Calculated properties

Within r2SCAN+U, Ni$_{4}$ZnO$_{5}$ [No. 71] (evaluated at temperature T = 300 K) is found to have a median phonon MFP for thermal transport of 280 nm, a median phonon group velocity (heat-carrying modes) of 3.6 km/s and a median lifetime of heat-carrying phonons of 47 ps.
Within r2SCAN+rVV10, V(100)/Cu$_{2}$ZnSiTe$_{4}$(001) (remark: this method failed a lab check: work of separation) is found to have an interface separation energy of 2.34 J m-2.
Within r²SCAN, CuLaGe [No. 187] is found to have a modulus of rigidity (G) of 45 GPa and a Young's modulus of 114 GPa.
Within r2SCAN+rVV10, ThCsSe$_{2}$F [No. 11] is found to have a valence-band separation E$_{v1}$ − E$_{v2}$ of 0.04 eV.
Within r²SCAN, Ru$_{2}$PbO$_{6}$ [No. 162] is found to have an electron effective mass in the ab plane of 2.3 mₑ and an electron effective mass along c of 0.60 mₑ.
Within r²SCAN, Ru$_{2}$MoV$_{8}$ [No. 12] is found to have an absolute value of the nuclear quadrupole coupling constant of ruthenium of 26.4 MHz and a highest zero-field quadrupole resonance frequency of the Ru nuclei of 7.91 MHz.
Within r²SCAN, NpK$_{2}$SbO$_{6}$ [No. 225] is found to have a volume per atom of 14.1 Å^3/atom.
PaCs$_{2}$Br$_{2}$Cl$_{4}$ [No. 12] was studied in HSE06, where its calculated bandgap equals 3.34 eV.
Within r2SCAN+rVV10, HgTlNaCl$_{4}$ [No. 11] is found to have a calculated minimum direct energy gap of 3.04 eV and a calculated E$_{gap}$ with SO coupling of 2.95 eV.
The point defect F$_\text{O}$ in NbLaCa$_{2}$O$_{6}$ [No. 7] (Wyckoff site 2a, x = 0.97, y = 0.47, z = 0.81) was studied in r2SCAN with HSE06 band edges (remark: further charges may be stable), where its number of unpaired electrons per defect of charge +1 equals 0.00 and its number of unpaired electrons per defect of charge 0 equals 1.
Within r²SCAN, In$_{2}$Au$_{3}$Ag$_{4}$ [No. 2] is found to have a bare conduction-electron plasma energy E$_{p}$ of 7.06 eV, a lowest unscreened intraband plasma energy over electric-field directions of 6.45 eV, a localised surface plasmon Q factor (−ε$_{1}$/ε$_{2}$) for 633 nm light of 1.3, a solar absorptance α$_{s}$ (opaque) of 19 %, a luminous transmittance of a 10 nm thick film of 28 % and a width of the energy range where the principal components of Re ε differ in sign of 0.00 eV.
Ca$_{3}$B$_{2}$N$_{4}$ [No. 12] was studied in r²SCAN, where its electron effective mass equals 1.10 mₑ.